Calculated properties

| Compound | Space group | Method | Remark | Result |
|---|---|---|---|---|
| HfTl₂Si₃O₉ | P6₃/m | r2SCAN meta-GGA | - | volume of the conventional unit cell (Z = 2) 434.1 Å³ |
| delta-Mn₂O₃ | - | SevenNet-0 (machine-learned potential) | - | volume of the conventional unit cell (Z = 4) 200.3 Å³ |
| PdCoSbAs | Pmm2 | r2SCAN meta-GGA | - | volume of the conventional unit cell (Z = 2) 136.0 Å³ |
| AlNi₂V | P4/mmm | HSE06 hybrid DFT | - | volume of the conventional unit cell 46.50 Å³; number of formula units Z 1 |
| VCrF₅ | C2/c | r²SCAN+U | - | volume of the conventional unit cell (28 atoms) 346.6 Å³ |
| tetragonal WBaO₄ | - | r²SCAN+D3 | - | volume of the conventional unit cell (24 atoms) 398.9 Å³; volume per atom 16.62 Å³ |
| SrAl2C2 | P-3m1 | DFT-LDA | - | volume of the conventional unit cell (5 atoms) 68.23 Å³; volume per atom 13.65 Å³ |
| GaInAg₂S₄ | I4̄ | PET-OMAD-S (machine-learned potential) | - | volume of the conventional unit cell 358.3 Å³; number of formula units Z 2 |
| GaCu₇La₆O₁₄ | R3̄ | r²SCANh | - | volume of the conventional unit cell (hexagonal axes, 84 atoms) 1414 Å³ |
| MgZnTe2 | Pmc21 | r²SCAN+rVV10 | - | volume of the conventional unit cell 246.0 Å³; number of formula units Z 2 |
| Al₃Ni₂Ti | P4/mmm | MACE-MPA-0 (machine-learned potential) | - | volume of the conventional unit cell 80.11 Å³; number of atoms in the cell 6 |
| Mg₂H₂SnO₅ | Imm2 | PBE+D3(BJ) | - | volume of the conventional unit cell (40 atoms) 562.8 Å³ |
| VB₄N₄ | P6₃/mmc | r2SCAN meta-GGA | - | volume of the conventional unit cell 119.3 Å³; number of atoms in the cell 18 |
| PbInTlCaBr₆ | R3 | r2SCAN meta-GGA | - | volume of the conventional unit cell (hexagonal axes) 1109 Å³; number of formula units Z 3; volume per atom 36.98 Å³ |
| TiMnNi₂O₆ | R3 | r²SCAN+U | - | volume of the conventional unit cell (hexagonal axes, Z = 3) 291.6 Å³ |
| BiAsTeSe₂ | R3m | rev-vdW-DF2 | - | volume of the conventional unit cell (hexagonal axes, 15 atoms) 414.9 Å³; volume per atom 27.66 Å³ |
| Os₇Lu₆Ge₅ | P6̄2m | r2SCAN meta-GGA | - | volume of the conventional unit cell (18 atoms) 316.8 Å³; volume per atom 17.60 Å³ |
| marcasite FeTe₂ | Pnnm | MACE-MPA-0 (machine-learned potential) | - | volume of the conventional unit cell 123.5 Å³; number of formula units Z 2 |
| h-BN | P63/mmc | rev-vdW-DF2 | - | volume of the conventional unit cell 35.95 Å³; number of formula units Z 2; volume per atom 8.987 Å³ |
| Sn₃HfSSe₇ | P3m1 | SevenNet-l3i5+D3(BJ) (machine-learned potential) | - | volume of the conventional unit cell (Z = 1) 304.6 Å³; volume per atom 25.38 Å³ |
| Ba₂IBr₃ | P4̄m2 | r²SCAN+D3(BJ) | - | volume of the conventional unit cell 240.9 Å³; number of formula units Z 1 |
| Ag₂Pd₃Ni₅ | C2 | EAM (force field) | - | volume of the conventional unit cell 274.5 Å³; number of atoms in the cell 20 |
| TbB₄ | P4/mbm | B3LYP | - | volume of the conventional unit cell (20 atoms) 205.8 Å³; volume per atom 10.29 Å³ |
| SnAgSr | P6̄2m | HSE12s | - | volume of the conventional unit cell (9 atoms) 246.1 Å³; volume per atom 27.34 Å³ |
| Mo₂Ta | P4/mmm | r2SCAN meta-GGA | - | volume of the conventional unit cell (6 atoms) 97.79 Å³; volume per atom 16.30 Å³ |
| RbAuI2Br6 | P-1 | r²SCAN+rVV10 | - | volume of the conventional unit cell 369.3 Å³; number of atoms in the cell 10; volume per atom 36.93 Å³ |
| Bi₂Ba₅OSe | P4/mmm | DFT (PBEsol) | - | volume of the conventional unit cell 329.7 Å³; number of atoms in the cell 9; volume per atom 36.63 Å³ |
| VAg₂CdS₄ | I4̄ | r²SCAN+rVV10 | - | volume of the conventional unit cell (16 atoms) 358.8 Å³ |
| Sn₅Li₂ | P4/mbm | PET-OMAD-S (machine-learned potential) | - | volume of the conventional unit cell 320.2 Å³; number of atoms in the cell 14 |
| rock-salt ZnS | Fm-3m | DFT (PBEsol) | - | volume of the conventional unit cell (8 atoms) 126.6 Å³; volume per atom 15.82 Å³ |
| LuNbS4 | C2/c | DFT (PBEsol) | - | volume of the conventional unit cell 484.2 Å³; number of atoms in the cell 24; volume per atom 20.17 Å³ |
| bcc K | - | DFT (PBE) | doubtful | volume of the conventional unit cell 147.4 Å³; number of atoms in the cell 2; volume per atom 73.72 Å³ |